vdW-DF gives cubic perovskite BaNbO3 in Pm-3m (remark: doubtful) a density of states within about 0.4 eV of the Fermi energy of 0.295 states/eV per atom.